Simulation summary

Formula & Symmetry & Functional & Result \\
\hline
NiCo$_{3}$U$_{4}$ & #115 & DFT (r2SCAN) & volume of the unit cell 119.7 Å³; number of formula units Z 1; volume per atom 14.96 Å³ \\
Al$_{2}$IrLi & #225 & DFT-PBEsol & volume of the unit cell 215.4 Å³; number of formula units Z 4 \\
fluorite-type CoSi$_{2}$ & #225 & PET-OMAD-S (machine-learned potential) & volume of the unit cell (12 atoms) 150.0 Å³ \\
Ti$_{3}$Hf$_{3}$C$_{4}$ & #156 & DFT (r2SCAN) & volume of the unit cell 137.6 Å³; number of formula units Z 1; volume per atom 13.76 Å³ \\